First-principles data

r2SCAN run on ScIr2Ga in P4/mmm finished: energy above the convex hull = 53 meV per atom, crystal binding energy relative to isolated atoms = 6.10 eV atom⁻¹, electronic DOS g(EF) = 0.34 per eV per atom, unrenormalised electronic heat capacity coefficient = 3.16 mJ/(mol K²), density ρ = 13.69 g/cm³, formation energy E_f calculated with spin–orbit coupling (SOC) = -0.796 eV atom⁻¹
r2SCAN run on Y2Au15In2 in R-3m finished: energy above the convex hull = 99 meV per atom, crystal binding energy relative to isolated atoms = 3.68 eV atom⁻¹, electronic DOS g(EF) = 0.34 per eV per atom, unrenormalised electronic heat capacity coefficient = 15.0 mJ/(mol K²), density ρ = 14.72 g/cm³, formation energy E_f calculated with spin–orbit coupling (SOC) = -0.299 eV atom⁻¹